Calculated properties

Cd7ZnTe8 in F-43m by r2SCAN meta-GGA → Frohlich binding (hole) 15 meV, Frohlich binding (electron) 6 meV
CuBe2GaSe4 in I-42m by r2SCAN meta-GGA → Frohlich binding (hole) 23 meV, Frohlich binding (electron) 19 meV